rock-salt CaSe
functional: OFR2
shear modulus of a randomly oriented polycrystal: 36.9 GPa
polycrystalline Young's modulus E: 90.3 GPa
ν (polycrystalline): 0.224
elastic stiffness coefficient c11: 124 GPa
elastic stiffness coefficient c12: 19.7 GPa
elastic stiffness coefficient c13: 19.7 GPa